- zinc nitride (P6_3/mmc): HSE06 hybrid DFT volume 11.7 Å³/atom